With MACE-MPA-0 (machine-learned potential), we obtain for monoclinic Li3AlGa2O6 (space group #12) a conventional cell volume of 201.4 Å³ and a number of formula units Z of 2. With r2SCAN meta-GGA, we obtain for CaHf3N4 (space group Pm-3m) a volume of the unit cell of 96.00 Å³ and a number of formula units Z of 1.